compound	space group	system	method	remark	result
CuBS2	I-42d	antisite S on the B sublattice (SB)	r2SCAN with HSE06 band edges	-	transition level above valence band (-1/-2) 2.04 eV; transition level below conduction band (-1/-2) 0.73 eV; transition level above valence band (-2/-3) 2.52 eV; transition level below conduction band (-2/-3) 0.24 eV
Al2TeSe2	I41md	substitutional Si impurity at the Al site (SiAl)	hybrid DFT (HSE06)	-	transition level above valence band (+1/-1) 1.92 eV; transition level below conduction band (+1/-1) 1.36 eV
ReNa3Rb2O6	C2/m	substitutional Mo impurity at the Re site (MoRe)	hybrid DFT (HSE06)	further charges may be stable	transition level above valence band (+1/0) 1.70 eV; transition level below conduction band (+1/0) 1.84 eV; transition level above valence band (0/-1) 1.72 eV; transition level below conduction band (0/-1) 1.82 eV
TlLi5O4	P42/nmc	antisite Tl on the Li sublattice (TlLi), site (0.12, 0.88, 0.25), multiplicity 8, Wyckoff letter f	hybrid DFT (HSE06)	further charges may be stable	transition level above valence band (+2/+1) 2.22 eV; transition level below conduction band (+2/+1) 1.09 eV; transition level above valence band (+1/0) 2.40 eV; transition level below conduction band (+1/0) 0.90 eV